Simulation summary

crystal, space group, theory, result
YOF, Pnma, PET-OMAD-S (machine-learned potential), volume of the unit cell 161.1 Å³; number of formula units Z 4; volume per atom 13.42 Å³
Sc4GeSiN, Cmcm, r²SCAN, unit-cell volume 508.5 Å³; number of atoms in the cell 28
Ga2InP3, P3m1, GFN1-xTB (tight binding), unit cell volume 140.7 Å³; number of atoms in the cell 6
AgDyGe, P-62m, r²SCAN, unit-cell volume 184.2 Å³; number of formula units Z 3
Pa2CoO6, Pbcn, r²SCAN+U, cell volume V (Z = 4) 449.3 Å³
SnInCu6, P-6m2, GGA-PBEsol, volume of the unit cell 109.8 Å³; number of formula units Z 1; volume per atom 13.73 Å³
Al9Ir9Ba2, Amm2, r²SCAN+rVV10, unit cell volume 660.0 Å³; number of formula units Z 2; volume per atom 16.50 Å³
Pt2SnSe6, P-31m, optB88-vdW, unit cell volume (Z = 1) 223.2 Å³; volume per atom 24.81 Å³
AlScYN3, P3m1, GGA-PBE, unit cell volume (Z = 1) 69.34 Å³; volume per atom 11.56 Å³
NiMgO2, P4/mmm, r²SCAN, cell volume 36.85 Å³; number of atoms in the cell 4
CdInAsTe, Pmn21, r²SCAN, volume of the unit cell 253.2 Å³; number of formula units Z 2
Ba20Ga5Rh7O44, Pm, r²SCAN, unit cell volume (Z = 1) 1218 Å³
Al5InP3As3, Pm, GFN1-xTB (tight binding), unit-cell volume (Z = 1) 266.1 Å³
PdTlCsS2, Cm, GGA-PBEsol, unit cell volume 263.7 Å³; number of formula units Z 2
Zn4OSe3, P-43m, r²SCAN, conventional cell volume (Z = 1) 156.1 Å³
Zr4HfSe10, P-3m1, r²SCAN+rVV10, volume of the unit cell 383.2 Å³; number of formula units Z 1
HgPbTe2, P-4m2, GGA-PBEsol, cell volume (4 atoms) 161.5 Å³
NaGeP, P63mc, rev-vdW-DF2, unit cell volume 130.5 Å³; number of atoms in the cell 6
FePtNi2, I-4m2, GGA-PBEsol, volume of the conventional unit cell 95.33 Å³; number of atoms in the cell 8
AlY2Si2, Immm, r²SCAN, cell volume V 203.5 Å³; number of atoms in the cell 10
Rh5BaAs3, Cmcm, r²SCAN, unit cell volume 640.8 Å³; number of formula units Z 4; volume per atom 17.80 Å³
RuMoV2, P4/mmm, GGA-PBEsol, volume of the unit cell 54.07 Å³; number of formula units Z 1
2H delafossite AlAuO2, -, GGA-PBE, unit-cell volume 91.63 Å³; number of atoms in the cell 8
Fe5SrAs3, Cmcm, r²SCAN, unit cell volume 599.0 Å³; number of formula units Z 4
MoIn2O6, P321, r²SCAN, volume of the unit cell 329.7 Å³; number of atoms in the cell 27
Ga2Ru2YC, P4/mmm, r²SCAN, volume of the conventional unit cell 91.42 Å³; number of formula units Z 1
AgErSe2, P212121, r²SCAN, unit cell volume (Z = 4) 389.3 Å³
VRuCoIn, P4mm, GGA-PBEsol, unit cell volume (Z = 1) 55.86 Å³
BiAg3K3P, R3m, SevenNet-0 (machine-learned potential), "unit-cell volume (hexagonal axes, 24 atoms) 748.9 Å³"
SiGe, P21, Tersoff (force field), volume of the unit cell 237.8 Å³; number of atoms in the cell 12; volume per atom 19.82 Å³
Tl2MgCl3F, Immm, r²SCAN+rVV10, unit-cell volume 329.6 Å³; number of formula units Z 2
Sn3PtS8, R-3m, GGA-PBE, "conventional cell volume (hexagonal axes, 36 atoms) 854.1 Å³; volume per atom 23.72 Å³"